Computed values

a-SnO2–ZnO–HfO2 (66 mol% SnO2, 27 mol% ZnO, 7 mol% HfO2) by r²SCAN+rVV10 (remark: a learned potential made the glass) → vibrational entropy at 300 K 2.45 k_B per atom, energy of zero-point motion 66.5 meV per atom
a-TiO2–La2O3 (77.3 mol% TiO2, 22.7 mol% La2O3) by r²SCAN+rVV10 (remark: a learned potential made the glass) → vibrational entropy at 300 K 2.43 k_B per atom, energy of zero-point motion 67.2 meV per atom
a-SiO2–CaO–Al2O3 (47.8 mol% SiO2, 43.5 mol% CaO, 8.7 mol% Al2O3) by r²SCAN+rVV10 (remark: a learned potential made the glass) → vibrational entropy at 300 K 2.02 k_B per atom, energy of zero-point motion 86.7 meV per atom
a-HfO2–TiO2–ZrO2–Y2O3 (33.5 mol% HfO2, 29.2 mol% TiO2, 29.2 mol% ZrO2, 8.1 mol% Y2O3) by r²SCAN+rVV10 (remark: a learned potential made the glass) → vibrational entropy at 300 K 2.31 k_B per atom, energy of zero-point motion 68.7 meV per atom
a-HfO2-Sc2O3-Ta2O5 (molar ratio 86.4:8:5.7) by r²SCAN+rVV10 (remark: a learned potential made the glass) → vibrational entropy at 300 K 2.41 k_B per atom, energy of zero-point motion 68.1 meV per atom
a-Se50Sb45Ag5 by r²SCAN+rVV10 (remark: a learned potential made the glass) → vibrational entropy at 300 K 5.53 k_B per atom, energy of zero-point motion 20.9 meV per atom
a-MgO–Al2O3–B2O3–SiO2 (57.9 mol% MgO, 22.4 mol% Al2O3, 9.2 mol% B2O3, 10.5 mol% SiO2) by r²SCAN+rVV10 (remark: a learned potential made the glass) → vibrational entropy at 300 K 1.71 k_B per atom, energy of zero-point motion 91.5 meV per atom
a-Se87As8S5 by r²SCAN+rVV10 (remark: a learned potential made the glass) → vibrational entropy at 300 K 5.32 k_B per atom, energy of zero-point motion 25.2 meV per atom
Co40Fe40Hf20 amorphous alloy by r2SCAN meta-GGA (remark: a learned potential made the glass; some cells are partly ordered) → vibrational entropy at 300 K 3.92 k_B per atom, energy of zero-point motion 33.0 meV per atom
Ca70Zr30 amorphous alloy by r2SCAN meta-GGA (remark: a learned potential made the glass; the alloy has partly unmixed) → vibrational entropy at 300 K 5.09 k_B per atom, energy of zero-point motion 21.8 meV per atom
a-S79P13Sb8 by r²SCAN+rVV10 (remark: a learned potential made the glass) → vibrational entropy at 300 K 3.75 k_B per atom, energy of zero-point motion 45.3 meV per atom
Cu75Y25 amorphous alloy by r2SCAN meta-GGA (remark: a learned potential made the glass) → vibrational entropy at 300 K 4.58 k_B per atom, energy of zero-point motion 25.9 meV per atom
a-Al2O3–HfO2–SiO2 (51.5 mol% Al2O3, 28.8 mol% HfO2, 19.7 mol% SiO2) by r²SCAN+rVV10 (remark: a learned potential made the glass) → vibrational entropy at 300 K 1.78 k_B per atom, energy of zero-point motion 88.2 meV per atom
a-Si0.68Mg0.32O0.84N0.56 by r²SCAN+rVV10 (remark: a learned potential made the glass) → vibrational entropy at 300 K 1.58 k_B per atom, energy of zero-point motion 98.8 meV per atom
a-Se59As41 by r²SCAN+rVV10 (remark: a learned potential made the glass) → vibrational entropy at 300 K 5.04 k_B per atom, energy of zero-point motion 26.1 meV per atom
amorphous W78Al22 by r2SCAN meta-GGA (remark: a learned potential made the glass; some cells are partly ordered) → vibrational entropy at 300 K 4.15 k_B per atom, energy of zero-point motion 31.9 meV per atom
a-Nb2O5–WO3–La2O3–SiO2 (25.9 mol% Nb2O5, 50.3 mol% WO3, 14 mol% La2O3, 9.8 mol% SiO2) by r²SCAN+rVV10 (remark: a learned potential made the glass) → vibrational entropy at 300 K 2.57 k_B per atom, energy of zero-point motion 72.6 meV per atom
amorphous Ba45Zn32Si23 oxide by r²SCAN+rVV10 (remark: a learned potential made the glass) → vibrational entropy at 300 K 3.02 k_B per atom, energy of zero-point motion 63.3 meV per atom
Cu64La23Al13 amorphous alloy by r2SCAN meta-GGA (remark: a learned potential made the glass) → vibrational entropy at 300 K 4.74 k_B per atom, energy of zero-point motion 25.7 meV per atom
a-In2O3–ZnO–Al2O3 (61.5 mol% In2O3, 29.1 mol% ZnO, 9.4 mol% Al2O3) by r²SCAN+rVV10 (remark: a learned potential made the glass) → vibrational entropy at 300 K 2.62 k_B per atom, energy of zero-point motion 62.6 meV per atom
a-Hf0.88Al0.12O0.95N0.66 by r²SCAN+rVV10 (remark: a learned potential made the glass) → vibrational entropy at 300 K 2.41 k_B per atom, energy of zero-point motion 70.0 meV per atom
a-SiO2–P2O5–CaO–Y2O3 (74.3 mol% SiO2, 8.6 mol% P2O5, 11.4 mol% CaO, 5.7 mol% Y2O3) by r²SCAN+rVV10 (remark: a learned potential made the glass) → vibrational entropy at 300 K 1.89 k_B per atom, energy of zero-point motion 97.9 meV per atom
amorphous Hf50Mg50 oxide by r²SCAN+rVV10 (remark: a learned potential made the glass) → vibrational entropy at 300 K 2.26 k_B per atom, energy of zero-point motion 69.2 meV per atom
a-In2O3–Ga2O3–SiO2 (64.5 mol% In2O3, 17.3 mol% Ga2O3, 18.2 mol% SiO2) by r²SCAN+rVV10 (remark: a learned potential made the glass) → vibrational entropy at 300 K 2.51 k_B per atom, energy of zero-point motion 67.1 meV per atom